| crystal | space group | method | average volume per atom [Å³/atom] |
|---|---|---|---|
| ScRuPtSn | I4̄m2 | PBEsol | 16.5 |